formula, symmetry, theory, result
Ga2Sn2S5, #33, r2SCAN, stiffness coefficient c44 25.9 GPa; stiffness coefficient c55 12.6 GPa; stiffness coefficient c66 10.8 GPa
CaLaY2, #99, r2SCAN, stiffness coefficient c11 63.0 GPa; stiffness coefficient c12 0.3 GPa; stiffness coefficient c13 23.0 GPa; stiffness coefficient c33 39.2 GPa; stiffness coefficient c44 25.9 GPa; stiffness coefficient c66 14.3 GPa
C22H20N2O3, #1, r2SCAN+rVV10, stiffness coefficient c44 6.3 GPa; stiffness coefficient c55 5.4 GPa; stiffness coefficient c66 7.7 GPa; stiffness coefficient c14 -1.4 GPa; stiffness coefficient c15 -0.1 GPa; stiffness coefficient c16 -1.6 GPa
YTaGe, #129, r2SCAN, stiffness coefficient c11 172 GPa; stiffness coefficient c12 127 GPa; stiffness coefficient c13 57.5 GPa; stiffness coefficient c33 189 GPa; stiffness coefficient c44 70.7 GPa; stiffness coefficient c66 120 GPa